Simulation summary

| compound | symmetry | system | theory | remark | volume [Å³/atom] |
|---|---|---|---|---|---|
| ordered KInS₁.₅Te₀.₅ | C2, No. 5 | biaxial ε∥ = +2%, (010) plane | PET-OMat-S (machine-learned potential) | - | 34 |
| GeNb2O6 | C2/c | - | r2SCAN+rVV10 | - | 13 |
| Mg₂Sc₂O₅ | Pbam, No. 55 | - | DFT-r2SCAN | - | 10 |
| CaAuIn3 | P21/m | - | DFT-r2SCAN | - | 25 |
| ordered Sn₀.₈Ge₀.₂Te | R3̄m, No. 166 | - | r2SCAN+rVV10 | - | 31 |
| In₃MoO₆ | Ia3̄, No. 206 | - | r2SCAN+U | - | 13 |
| Ag₄BeF₆ | Cc, No. 9 | - | DFT-r2SCAN | - | 14 |
| KZn₂I₅ | C2, No. 5 | - | DFT-r2SCAN | - | 42 |
| ordered PtHg₀.₅Cd₀.₅ | P4/mmm, No. 123 | - | DFT-r2SCAN | - | 17 |
| Rb₂ScInI₂Br₄ | P1̄, No. 2 | - | DFT-PBEsol | - | 38 |
| ScAlSi₂ | P3̄m1, No. 164 | - | DFT-PBEsol | - | 17 |
| SrPb₅Te₆ | C2/m, No. 12 | biaxial ε∥ = +3%, (001) plane | DFT-PBEsol | - | 35 |
| SrTiVO₅ | C2/c, No. 15 | - | r2SCAN+U | - | 13 |
| Ti₇N₈ | P3̄m1, No. 164 | - | DFT-r2SCAN | - | 10 |
| Ta2W4Mo | R-3m | +1.2% uniaxial strain along [0001] | PET-OMat-S (machine-learned potential) | - | 17 |
| PbMn2STe2 | Imm2 | - | DFT-PBEsol | not the ground state | 31 |